Computed values

Task: estimate the r2SCAN+rVV10 result for LuMg (100) [Pm-3m] on a PbS (100) [Fm-3m] substrate.
Answer: smallest cross-interface atomic separation 2.47 Å

Task: estimate the r2SCAN+rVV10 result for P6/mmm YCu5(10-10) on R-3m NaErS2(0001).
Answer: smallest cross-interface atomic separation 2.53 Å and interface dipole 2.33 eV

Task: estimate the r2SCAN+rVV10 result for TbTe (100) [Fm-3m] on a PbTiO3 (210) [P4mm] substrate.
Answer: smallest cross-interface atomic separation 2.24 Å and interface dipole 0.21 eV

Task: estimate the r2SCAN+rVV10 result for Cs2S3 (010) [Cmc2_1] on a SiO2 (001) [P4_12_12] substrate.
Answer: smallest cross-interface atomic separation 2.19 Å

Q: What does r2SCAN+rVV10 give for Pt (100) [Fm-3m] on a MgO (100) [Fm-3m] substrate?
A: The smallest cross-interface atomic separation is 2.16 Å and the interface dipole is 1.92 eV.

Task: estimate the r2SCAN+rVV10 result for Ta (100) [Im-3m] on a NaI (100) [Fm-3m] substrate.
Answer: smallest cross-interface atomic separation 3.34 Å and interface dipole 1.88 eV

Q: What does r2SCAN+rVV10 give for SrGa4 (112) [I4/mmm] on a CsAu (110) [Pm-3m] substrate?
A: The smallest cross-interface atomic separation is 2.55 Å and the interface dipole is 1.61 eV.

Q: What does r2SCAN+rVV10 give for SiO2 (01-11) [P3_221] on a CdS (11-20) [P6_3mc] substrate?
A: The smallest cross-interface atomic separation is 2.06 Å.